D024 HfPt$_3$ (space group P6$_3$/mmc) by r²SCAN -> B$_0$ 251 GPa
cubic MgTi$_3$N (space group Pm$\bar{3}$m) by r²SCAN (remark: metallic, and in good metals electrons carry most of the heat) -> κ$_e$ (Wiedemann–Franz, 300 K) 19 W m⁻¹ K⁻¹, Pugh's ductility index (B/G) 1.74, longitudinal elastic wave velocity (v$_l$) 7.98 km/s, transverse sound velocity 4.55 km/s, average acoustic velocity 5.06 km/s, Debye characteristic temperature 616 K, glass limit of κ$_{lat}$ 1.6 W m⁻¹ K⁻¹
cubic FeCo$_3$Al$_4$ (space group Im$\bar{3}$m) by r²SCAN -> formation energy per atom -0.4 eV atom⁻¹
TiZn$_3$, (0001)-oriented film, about 8 Å thick, with Ag for the outermost Zn by HISS -> E$_{vac}$ − E$_F$ 4.7 eV
CsHoZnTe3 (space group Cmcm), Li on Zn's site, in the growth that favours it most by r2SCAN+rVV10 with HSE06 band edges -> defect formation energy E^f for a mid-gap Fermi level -0.43 eV
hexagonal BiInO$_2$ (space group P6$_3$/mmc) by r²SCAN -> D(E$_F$) 0.13 per eV per atom
monoclinic BiZnFeO$_5$ (space group P2$_1$/c) by r2SCAN+U -> net magnetization 0.0 μB/atom
LuCu5 (space group F-43m), (100) surface, ending in half a plane of Cu over 2 Cu by r²SCAN -> surface energy γ 1.6 J m⁻²
CaCoF5 (space group C2/c) by r2SCAN+U -> volume per atom 14 Å3/atom
cubic CrCoIrAl (space group F$\bar{4}$3m), iridium-193 Mössbauer spectra by r²SCAN -> iridium isomer shift referenced to metallic iridium 1.09 mm/s, Mössbauer quadrupole splitting of iridium 0.00 mm/s
amorphous As31Te69 by r2SCAN+rVV10 (remark: a learned potential made the glass) -> mass density ρ$_m$ 5.526 g/cm^3, tensile modulus 20.749 GPa, average coordination number Z 2.433, mean bond distance 2.709 Å, formation energy relative to the pure elements 0.122 eV atom⁻¹
hexagonal Ba$_2$Ge$_5$Si$_3$O$_{18}$ (space group P$\bar{6}$) by HSE06 -> high-frequency dielectric constant 2.85, refractive index 1.69, double refraction 0.016, reflectivity below the band gap 0.066, electronic polarisability 34.5 Å³ per formula unit
rhombohedral Rh$_3$Cu$_5$ (space group R$\bar{3}$m) by r²SCAN -> spontaneous magnetization 0.11 T, spin polarization of the density of states at the Fermi level -32 %
tetragonal SrIrPdGaSn (space group P4/nmm) by r²SCAN -> Sr 4d PDOS at E$_F$ (states/eV/Sr atom) 0.39, Ir 5d PDOS at E$_F$ (states/eV/Ir atom) 0.55, Pd 4d PDOS at E$_F$ (states/eV/Pd atom) 0.28, Ga 4s PDOS at E$_F$ (states/eV/Ga atom) 0.072, Ga 4p PDOS at E$_F$ (states/eV/Ga atom) 0.46, Sn 5s PDOS at E$_F$ (states/eV/Sn atom) 0.045
orthorhombic LISe, native Se interstitial (Se$_{\mathrm{i}}$), in the growth that favours it most by r2SCAN+rVV10 with HSE06 band edges -> defect formation energy E^f for a mid-gap Fermi level 1.36 eV
trigonal Sr$_3$Sc$_2$TeO$_9$ (space group P$\bar{3}$m1), free holes by r2SCAN + SOC -> maximum power factor per unit relaxation time (PF/τ) at 300 K 21 ×10¹⁰ W/(m K² s), maximum power factor per unit relaxation time (PF/τ) at 600 K 44 ×10¹⁰ W/(m K² s), maximum power factor per unit relaxation time (PF/τ) at 900 K 57 ×10¹⁰ W/(m K² s)